Calculated properties

r²SCAN+rVV10 run on NaIn₂UBr₈ [P2/m] finished: states at Fermi level with spin-orbit coupling = 0.56 per eV per atom
r²SCAN run on Sr₂Ni₃PdSb₄ [P4̄m2] finished: electrons per atom (filled shells, Sb 5p) = 3.9, band centre from the Fermi level (filled shells, Sb 5p) = -3.40 eV